Calculated properties

## FeZn7 [Fm-3m]
r2SCAN + SOC results
spin magnetisation: 0.25 T

## Fe3AuN [Pm-3m]
r2SCAN + SOC results
spin magnetisation: 1.63 T